DFT results

According to rVV10, Hf2TiSb (P4/mmm) has a conventional cell volume (4 atoms) of 84.38 Å³.